Computed values

V_Ti in Li3TlTiS4 (P-43m, no. 215) (growth conditions giving the lowest defect formation energy) was studied in r²SCAN+rVV10 with HSE06 band edges (remark: further charges may be stable), where its E_f(q = +2, E_F = E_VBM) equals -1.43 eV, its E_f(q = +1, E_F = E_VBM) equals 0.03 eV, its E_f(q = 0, E_F = E_VBM) equals 1.57 eV, its E_f(q = -1, E_F = E_VBM) equals 4.15 eV, its E_f(q = -2, E_F = E_VBM) equals 6.39 eV and its E_f(q = -4, E_F = E_VBM) equals 13.09 eV.